Computed values

We ran HSE06 on tetragonal MgSc3Fe2 (space group No. 123) (remark: doubtful: it includes the strain energy of another functional's geometry) and found that its energy of formation is 0.2 eV/atom. When cubic Ba2Fe2O7 (space group No. 227) is calculated with PET-OMat-S (machine-learned potential), the lowest optical phonon at the zone centre (negative if imaginary) is -284.5 cm⁻¹. When orthorhombic Fe5Ga3 (space group No. 65) is calculated with r2SCAN+rVV10, the volume is 13 Å³/atom. When hexagonal Sc3FeGa3Ge2 (space group No. 189) is calculated with r2SCAN with spin–orbit coupling, the orbital moments (spins along c, Sc) is -0.003 μB and the orbital moments (spins along a, Sc) is -0.001 μB. We ran r2SCAN+rVV10 with HSE06 band edges on a F-on-Te substitution (FTe) in tetragonal BaPdTe (space group No. 109) (growth conditions most conducive to defect formation) and found that its formation energy with Fermi level in mid gap is 2.73 eV. We ran r2SCAN on orthorhombic Ca3AlN3 (space group No. 63) and found that its energy above hull is 97 meV/atom, its cohesive energy is 4.57 eV/atom and its density is 2.86 g/cm³. Experiment gives Ca3AlN3 (monoclinic, P21/c) a density of 2.993 g/cm³ (single crystal, calculated from X-ray cell). We ran r2SCAN on orthorhombic La4CuIn3 (space group No. 25) (+1% axial strain in the [010] direction) and found that its lowest optical phonon at the zone centre (negative if imaginary) is 22.15 cm⁻¹. We ran r2SCAN with spin–orbit coupling on electrons in BaSr2As2 (space group P-3m1) and found that its Seebeck coefficient at 300 K (doping 1e+18 per cm³) is -551 μV/K, its Seebeck coefficient at 300 K (doping 1e+19 per cm³) is -355 μV/K, its Seebeck coefficient at 300 K (doping 1e+20 per cm³) is -172 μV/K and its Seebeck coefficient at 300 K (doping 1e+21 per cm³) is -59 μV/K. When trigonal KSrMoCl6 (space group No. 163) is calculated with r2SCAN+U+rVV10, the electrons per atom (filled shells, K 3p) is 6.0, the band centre from the valence band top (filled shells, K 3p) is -11.79 eV, the electrons per atom (filled shells, Mo 4d) is 4.5, the band centre from the valence band top (filled shells, Mo 4d) is -2.43 eV, the electrons per atom (filled shells, Cl 3p) is 5.6 and the band centre from the valence band top (filled shells, Cl 3p) is -2.05 eV. We ran HSE06 on monoclinic MgUCl6 (space group No. 12) and found that its theoretical band gap is 3.2 eV. When tetragonal ZrIr2Zn (space group No. 123) is calculated with r2SCAN, the interband ε2 (0.5 eV) is 13, the interband ε2 (0.75 eV) is 14, the interband ε2 (1 eV) is 22, the interband ε2 (1.25 eV) is 31, the interband ε2 (1.5 eV) is 31 and the interband ε2 (2 eV) is 28. When AgNi3O2F6 (space group P-3m1) is calculated with HSE06, the sizes of the largest moments within atomic spheres (Ni) is 1.10 μB, the sizes of the largest moments within atomic spheres (O) is 0.27 μB and the sizes of the largest moments within atomic spheres (Ag) is 0.13 μB. When orthorhombic Ca6Ir2Ag (space group No. 71) is calculated with r2SCAN, the volume is 28 Å³/atom. When monoclinic As2TeO8 (space group No. 14) is calculated with a photodiode's simulation (drift-diffusion, with HSE06's gap and AMSET on r2SCAN's bands), the photodiode bandwidth is 9.91 GHz, the bandwidth-efficiency product is 9.91 GHz, the saturation current density is 1082.8 A/cm² and the quantum efficiency at 266 nm is 100 %. We ran optB88-vdW on Y6GaAs2 (space group P-62m) (remark: doubtful: it includes the strain energy of another functional's geometry) and found that its energy of formation is -0.8 eV/atom. When Ca3P3N7 (space group P2/c) is calculated with r2SCAN, the electron Frohlich coupling is 3.31, the electron polaron binding is 200 meV, the electron polaron mass is 2.8 m_e, the hole Frohlich coupling is 4.20, the hole polaron binding is 255 meV and the mean longitudinal polar phonon is 58 meV. When sillenite Bi12SiO20 is calculated with r2SCAN+rVV10, the energy of formation is -1.5 eV/atom. When a C-on-O substitution paired with a Hf-on-Zr substitution (CO–HfZr) in monoclinic ZrO2 (space group No. 14) is calculated with r2SCAN, the metastable transition level above valence band (+5/+4) is 1.00 eV, the metastable transition level above valence band (+3/+2) is 2.26 eV, the metastable transition level above valence band (+2/+1) is 2.12 eV, the metastable transition level above valence band (+1/0) is 2.44 eV, the metastable transition level above valence band (0/-1) is 2.09 eV and the metastable transition level above valence band (-1/-2) is 2.15 eV. When C18H13N5 (space group P-1) is calculated with r2SCAN+rVV10, the hole mass (at 10° from a) is 8.7 m_e and the hole mass (at 19° from the normal to the ac plane) is 18 m_e. When monoclinic V3S2Se3Te (space group No. 8) is calculated with HSE06+D3(BJ), the largest spin moment on one atom is 1.242 μB. When trigonal PtSnTe3S (space group No. 156) (+0.5% axial strain in the [11-20] direction) is calculated with rVV10, the lowest optical phonon at the zone centre (negative if imaginary) is 31.80 cm⁻¹. When monoclinic Co2O(PO4) (space group No. 15) (300 K) is calculated with r2SCAN+U, the lattice thermal conductivity (a) is 7.8 W/(m K), the lattice thermal conductivity (b) is 7.1 W/(m K) and the lattice thermal conductivity (c) is 6.1 W/(m K). We ran r2SCAN on L12 TiAl3 (space group Pm-3m) (at 300 K) and found that its frequency below which heat is carried (50%) is 191 cm-1 and its frequency below which heat is carried (90%) is 287 cm-1. When orthorhombic SrNbO3 (space group No. 63) is calculated with r2SCAN, the daylight through a 10 nm film is 88 %, the width of hyperbolic range is 1.40 eV and the mean interband ε2 from 800 to 2500 nm is 0.97.